BaCdSiTe₄ (space group Ama2), Ta substitutional on Si by the study of a defect in HSE06 (with r2SCAN+rVV10's lattice and size correction) => tantalum donor binding energy below the conduction band edge with the HSE06 hybrid functional 0.15 eV, depth of the deepest CTL from the closest band edge (HSE06 hybrid functional) 0.15 eV